First-principles data

Na2H6PtO6 (space group P-3); SCAN+rVV10; volume of the unit cell (Z = 1) 127.1 Å³; volume per atom 8.476 Å³
Ca2Rh2In3 (space group C2/m); r2SCAN; volume of the unit cell (14 atoms) 311.4 Å³; volume per atom 22.24 Å³
pyrite FeS2 (space group Pa-3); PET-OMAD-S (machine-learned potential); volume of the conventional unit cell (Z = 4) 151.0 Å³
Sc2CoRu3 (space group R-3m); r2SCAN; unit-cell volume (hexagonal axes, Z = 3) 279.9 Å³
Cs2CdSiSe4 (space group C2/c); r²SCAN+rVV10; volume of the unit cell 2124 Å³; number of formula units Z 8
LiSr2Ge3 (space group Pnnm); r2SCAN; unit cell volume (Z = 4) 607.4 Å³; volume per atom 25.31 Å³
CuCPS (space group R3m); mBEEF; cell volume (hexagonal axes, 12 atoms) 242.9 Å³
TlInF4 (space group P21/m); r²SCAN+rVV10; unit cell volume 393.6 Å³; number of atoms in the cell 24
Sc2GaC (space group P6_3/mmc); PBE; volume of the conventional unit cell (Z = 2) 139.0 Å³
AuAlTiSe4 (space group I-4); r2SCAN; conventional cell volume 360.2 Å³; number of formula units Z 2
eta-AuSn4 (space group Ccce); rVV10; cell volume V (Z = 4) 544.8 Å³
HfZrSe2Te2 (space group Pm); r²SCAN+D3(BJ); unit-cell volume 340.4 Å³; number of formula units Z 2
Ba3SnTi2O9 (space group P4/mmm); PBE; volume of the unit cell 204.7 Å³; number of atoms in the cell 15; volume per atom 13.65 Å³
CaFeCoP2 (space group I-4m2); MACE-MPA-0 (machine-learned potential); cell volume 141.8 Å³; number of formula units Z 2; volume per atom 14.18 Å³
In3Ga3Al4P6Sb4 (space group Cm); SG4; unit-cell volume 996.0 Å³; number of atoms in the cell 40; volume per atom 24.90 Å³
CaMgTi4O8 (space group Amm2); r2SCAN; conventional cell volume (Z = 2) 286.3 Å³; volume per atom 10.23 Å³
La4IrIn3 (space group Pmm2); r²SCAN+rVV10; unit cell volume 240.5 Å³; number of atoms in the cell 8
NbCo2Al5 (space group I4/mmm); N12; unit cell volume (16 atoms) 213.1 Å³
Hg4ZnS4Se (space group R3m); LDA; cell volume V (hexagonal axes) 711.1 Å³; number of formula units Z 3; volume per atom 23.70 Å³
Ni5AuCo2 (space group I4/mmm); PET-OMat-S (machine-learned potential); unit cell volume 188.6 Å³; number of atoms in the cell 16; volume per atom 11.79 Å³
AlGaTe2 (space group Cm); r²SCAN+rVV10; cell volume V 740.8 Å³; number of formula units Z 6
VAsO5 (space group P-1); MACE-MPA-0+D3(BJ) (machine-learned potential) (remark: doubtful: it relaxed to a cell whose proportions differ from the given one's by over 8%); volume of the unit cell 224.1 Å³; number of formula units Z 2
GeSi5N8 (space group Pm); LDA; conventional cell volume (14 atoms) 148.6 Å³
Mg3ZnO4 (space group P4/mmm); LAK; cell volume V 76.08 Å³; number of formula units Z 1